First-principles data

## PdNi₃ intermetallic [P4/mmm, #123], (1 1 0) facet, 7.3 Å film
PBEsol+DMFT results
Sommerfeld constant: 148.44 mJ/(mol K²)

## Li₂RhIn intermetallic [F-43m, #216], on the lattice of Li2AgIn
PBEsol+DMFT results
Sommerfeld constant: 4.008 mJ/(mol K²)

## tungsten titanium molybdenum sulfide WTiMoS₆ [P3m1, #156]
PBEsol+DMFT results
Sommerfeld constant: 3.555 mJ/(mol K²)

## iridium cobalt nickel germanide Ir₂Co₅NiGe₄ [Fmm2, #42]
PBEsol+DMFT results
Sommerfeld constant: 77.58 mJ/(mol K²)

## lanthanum rhodium germanide LaRhGe [I4₁md, #109]
PBEsol+DMFT results
Sommerfeld constant: 3.987 mJ/(mol K²)

## CoNiAgCu [Pmm2], +1% uniaxial strain along [001]
PBEsol+DMFT results
Sommerfeld constant: 100.40 mJ/(mol K²)

## BaPdSn [P63/mmc], on the lattice of BaCuSn
PBEsol+DMFT results
Sommerfeld constant: 6.024 mJ/(mol K²)

## rock salt NbC
PBEsol+DMFT results
Sommerfeld constant: 1.826 mJ/(mol K²)
lab value: Sommerfeld coefficient = 2.84 mJ/(mol K²) (nearly stoichiometric composition)

## D019 MoCo₃, +1% biaxial strain in the (0001) plane
PBEsol+DMFT results
Sommerfeld constant: 16.640 mJ/(mol K²)

## HfNiCuIn intermetallic [F-43m, #216]
PBEsol+DMFT results
Sommerfeld constant: 4.212 mJ/(mol K²)

## RuCo4Ni [P3m1]
PBEsol+DMFT results
Sommerfeld constant: 66.84 mJ/(mol K²)

## NbNi intermetallic [P4/mmm, #123], (1 1 0) facet, 5.7 Å film
PBEsol+DMFT results
Sommerfeld constant: 6.406 mJ/(mol K²)